{"formula": "C₁₃H₁₄O₃S", "sg": "P-1", "xc": "r2SCAN+rVV10 shifted to the HSE06 gap", "photon energy hν at the 1 per micron onset of direct absorption [eV]": 4.29, "calculated blueshift of the absorption onset from the bandgap [eV]": 0.05, "photon energy hν at the 10 per micron onset of direct absorption [eV]": 4.39, "direct absorption coefficient at 589 nm [per μm]": 0.00, "theoretical maximum power conversion efficiency of a 0.5 μm thick solar cell from direct absorption [%]": 0.0}
{"formula": "delafossite YbAgO₂", "xc": "r2SCAN shifted to the HSE06 gap", "photon energy hν at the 1 per micron onset of direct absorption [eV]": 4.21, "calculated blueshift of the absorption onset from the bandgap [eV]": 0.58, "photon energy hν at the 10 per micron onset of direct absorption [eV]": 4.27, "direct absorption coefficient at 589 nm [per μm]": 0.00, "theoretical maximum power conversion efficiency of a 0.5 μm thick solar cell from direct absorption [%]": 0.0}
{"formula": "C₆H₆BNO₄", "sg": "P2₁/c", "xc": "r2SCAN+rVV10 shifted to the HSE06 gap", "photon energy hν at the 1 per micron onset of direct absorption [eV]": 3.51, "calculated blueshift of the absorption onset from the bandgap [eV]": 0.06, "photon energy hν at the 10 per micron onset of direct absorption [eV]": 3.71, "direct absorption coefficient at 589 nm [per μm]": 0.00, "theoretical maximum power conversion efficiency of a 0.5 μm thick solar cell from direct absorption [%]": 1.2}
{"formula": "Be1 F4 Pb1", "sg": "Pnma", "xc": "r2SCAN+rVV10 shifted to the HSE06 gap", "photon energy hν at the 1 per micron onset of direct absorption [eV]": 6.84, "calculated blueshift of the absorption onset from the bandgap [eV]": 0.12, "photon energy hν at the 10 per micron onset of direct absorption [eV]": 7.07, "direct absorption coefficient at 589 nm [per μm]": 0.00, "theoretical maximum power conversion efficiency of a 0.5 μm thick solar cell from direct absorption [%]": 0.0}
{"formula": "Li6 Na2 O6 Pt1", "sg": "R-3", "xc": "r2SCAN shifted to the HSE06 gap", "photon energy hν at the 1 per micron onset of direct absorption [eV]": 3.89, "calculated blueshift of the absorption onset from the bandgap [eV]": 0.09, "photon energy hν at the 10 per micron onset of direct absorption [eV]": 4.16, "direct absorption coefficient at 589 nm [per μm]": 0.00, "theoretical maximum power conversion efficiency of a 0.5 μm thick solar cell from direct absorption [%]": 0.1}
{"formula": "Ba1 H1 I1", "sg": "P4/nmm", "xc": "r2SCAN+rVV10 shifted to the HSE06 gap", "photon energy hν at the 1 per micron onset of direct absorption [eV]": 4.66, "calculated blueshift of the absorption onset from the bandgap [eV]": 1.08, "photon energy hν at the 10 per micron onset of direct absorption [eV]": 4.94, "direct absorption coefficient at 589 nm [per μm]": 0.00, "theoretical maximum power conversion efficiency of a 0.5 μm thick solar cell from direct absorption [%]": 0.0}
{"formula": "Rb2TlMo3F12", "sg": "C2/m", "xc": "r2SCAN+U shifted to the HSE06 gap", "photon energy hν at the 1 per micron onset of direct absorption [eV]": 4.21, "calculated blueshift of the absorption onset from the bandgap [eV]": 0.80, "photon energy hν at the 10 per micron onset of direct absorption [eV]": 5.78, "direct absorption coefficient at 589 nm [per μm]": 0.00, "theoretical maximum power conversion efficiency of a 0.5 μm thick solar cell from direct absorption [%]": 0.0}
{"formula": "C₄H₂₆B₁₄N₄O₂₆", "sg": "P-1", "xc": "r2SCAN+rVV10 shifted to the HSE06 gap", "photon energy hν at the 1 per micron onset of direct absorption [eV]": 8.18, "calculated blueshift of the absorption onset from the bandgap [eV]": 0.56, "photon energy hν at the 10 per micron onset of direct absorption [eV]": 8.75, "direct absorption coefficient at 589 nm [per μm]": 0.00, "theoretical maximum power conversion efficiency of a 0.5 μm thick solar cell from direct absorption [%]": 0.0}
{"formula": "C9H18N4O5", "sg": "P21", "xc": "r2SCAN+rVV10 shifted to the HSE06 gap", "photon energy hν at the 1 per micron onset of direct absorption [eV]": 5.29, "calculated blueshift of the absorption onset from the bandgap [eV]": 0.26, "photon energy hν at the 10 per micron onset of direct absorption [eV]": 5.72, "direct absorption coefficient at 589 nm [per μm]": 0.00, "theoretical maximum power conversion efficiency of a 0.5 μm thick solar cell from direct absorption [%]": 0.0}
{"formula": "BaCa3Br8", "sg": "R-3m", "xc": "r2SCAN+rVV10 shifted to the HSE06 gap", "photon energy hν at the 1 per micron onset of direct absorption [eV]": 5.90, "calculated blueshift of the absorption onset from the bandgap [eV]": 0.41, "photon energy hν at the 10 per micron onset of direct absorption [eV]": 6.24, "direct absorption coefficient at 589 nm [per μm]": 0.00, "theoretical maximum power conversion efficiency of a 0.5 μm thick solar cell from direct absorption [%]": 0.0}
{"formula": "Bi1 Gd3 O14 Sn4", "sg": "R-3m", "xc": "r2SCAN shifted to the HSE06 gap", "photon energy hν at the 1 per micron onset of direct absorption [eV]": 5.31, "calculated blueshift of the absorption onset from the bandgap [eV]": 0.80, "photon energy hν at the 10 per micron onset of direct absorption [eV]": 5.42, "direct absorption coefficient at 589 nm [per μm]": 0.00, "theoretical maximum power conversion efficiency of a 0.5 μm thick solar cell from direct absorption [%]": 0.0}
{"formula": "O6 Se2 Sr1 Zn1", "sg": "P2₁/c", "xc": "r2SCAN shifted to the HSE06 gap", "photon energy hν at the 1 per micron onset of direct absorption [eV]": 6.01, "calculated blueshift of the absorption onset from the bandgap [eV]": 0.09, "photon energy hν at the 10 per micron onset of direct absorption [eV]": 6.27, "direct absorption coefficient at 589 nm [per μm]": 0.00, "theoretical maximum power conversion efficiency of a 0.5 μm thick solar cell from direct absorption [%]": 0.0}
{"formula": "Cs6 H5 I1", "sg": "C2/m", "xc": "r2SCAN+rVV10 shifted to the HSE06 gap", "photon energy hν at the 1 per micron onset of direct absorption [eV]": 3.93, "calculated blueshift of the absorption onset from the bandgap [eV]": 0.03, "photon energy hν at the 10 per micron onset of direct absorption [eV]": 4.04, "direct absorption coefficient at 589 nm [per μm]": 0.00, "theoretical maximum power conversion efficiency of a 0.5 μm thick solar cell from direct absorption [%]": 0.1}
{"formula": "Ca2AlTaO6", "sg": "I4/m", "xc": "r2SCAN shifted to the HSE06 gap", "photon energy hν at the 1 per micron onset of direct absorption [eV]": 5.76, "calculated blueshift of the absorption onset from the bandgap [eV]": 0.15, "photon energy hν at the 10 per micron onset of direct absorption [eV]": 6.20, "direct absorption coefficient at 589 nm [per μm]": 0.00, "theoretical maximum power conversion efficiency of a 0.5 μm thick solar cell from direct absorption [%]": 0.0}
{"formula": "Föppl-structure Li₂O₂", "xc": "r2SCAN shifted to the HSE06 gap", "photon energy hν at the 1 per micron onset of direct absorption [eV]": 4.46, "calculated blueshift of the absorption onset from the bandgap [eV]": 0.02, "direct absorption coefficient at 589 nm [per μm]": 0.00, "theoretical maximum power conversion efficiency of a 0.5 μm thick solar cell from direct absorption [%]": 0.0}
{"formula": "Rb3Cl2F", "sg": "Immm", "xc": "r2SCAN+rVV10 shifted to the HSE06 gap", "photon energy hν at the 1 per micron onset of direct absorption [eV]": 6.36, "calculated blueshift of the absorption onset from the bandgap [eV]": 0.05, "photon energy hν at the 10 per micron onset of direct absorption [eV]": 7.42, "direct absorption coefficient at 589 nm [per μm]": 0.00, "theoretical maximum power conversion efficiency of a 0.5 μm thick solar cell from direct absorption [%]": 0.0}